First-principles data

At the hybrid DFT (HSE06) level, CsAgAu2Se2 in C2/c, monoclinic shows a cell volume of 835.8 Å³, a number of formula units Z of 4 and a volume per atom of 34.82 Å³.

At the hybrid DFT (HSE06) level, Pb3Ge3S2Se4 in P-3m1 shows a cell volume of 298.1 Å³, a number of atoms in the cell of 12 and a volume per atom of 24.84 Å³.